{"formula": "SnCd4Te5", "sg": "R3m, #160", "xc": "r2SCAN meta-GGA", "volume of the conventional unit cell (hexagonal axes) [Å³]": 1116, "number of atoms in the cell": 30, "volume per atom [Å³]": 37.20}
{"formula": "ZrPI", "sg": "P3m1, #156", "xc": "vdW-DF2", "volume of the conventional unit cell [Å³]": 93.85, "number of formula units Z": 1, "volume per atom [Å³]": 31.28}
{"formula": "bcc Fe", "xc": "r2SCAN meta-GGA", "volume of the conventional unit cell [Å³]": 23.53, "number of atoms in the cell": 2}
{"formula": "CrVO4", "sg": "C2/m, #12", "xc": "r²SCAN+U", "unit cell volume [Å³]": 241.2, "number of formula units Z": 4}
{"formula": "SrCu2SiSe4", "sg": "I222, #23", "xc": "DFT (PBEsol)", "unit cell volume [Å³]": 359.5, "number of atoms in the cell": 16, "volume per atom [Å³]": 22.47}
{"formula": "In4NAs3", "sg": "R3m, #160", "xc": "GFN1-xTB (tight binding)", "unit cell volume (hexagonal axes) [Å³]": 591.5, "number of atoms in the cell": 24}
{"formula": "CsPd2AlGe", "sg": "P4/nmm, #129", "xc": "DFT (PBEsol)", "volume of the unit cell (10 atoms) [Å³]": 262.6, "volume per atom [Å³]": 26.26}
{"formula": "Y3Pd3Ga8", "sg": "Immm", "xc": "r2SCAN meta-GGA", "unit cell volume [Å³]": 504.8, "number of atoms in the cell": 28}